{"compound": "C2 Ge5 Pb1", "space_group": "P3m1, trigonal", "method": "rev-vdW-DF2", "conventional cell volume [Å³]": 143.8, "number of atoms in the cell": 8}
{"compound": "Ca1 La2 Mg1 O5", "space_group": "Immm, orthorhombic", "method": "MACE-MPA-0 (machine-learned potential)", "conventional cell volume (18 atoms) [Å³]": 270.4}
{"compound": "Al8 Mo3", "space_group": "C2/m, monoclinic", "method": "DFT-r2SCAN", "conventional cell volume [Å³]": 328.0, "number of atoms in the cell": 22}
{"compound": "Ba3 Hf3 O13 Si2", "space_group": "P-62m, hexagonal", "method": "DFT-r2SCAN", "conventional cell volume [Å³]": 605.6, "number of atoms in the cell": 42, "volume per atom [Å³]": 14.42}
{"compound": "B3 Ga3 In2 N8", "space_group": "Pm, monoclinic", "method": "DFT-PBEsol", "conventional cell volume (Z = 1) [Å³]": 160.4}
{"compound": "O8 Sc1 Te2 V1", "space_group": "P21/c, monoclinic", "method": "r²SCAN+rVV10", "conventional cell volume (Z = 4) [Å³]": 653.3, "volume per atom [Å³]": 13.61}
{"compound": "Cu3NbSe2S2", "space_group": "Cmm2", "method": "DFT-PBE", "conventional cell volume [Å³]": 356.7, "number of atoms in the cell": 16}
{"compound": "Ni7 Pd2", "space_group": "P-62m, hexagonal", "method": "PET-OMat-S (machine-learned potential)", "conventional cell volume (Z = 1) [Å³]": 108.7, "volume per atom [Å³]": 12.08}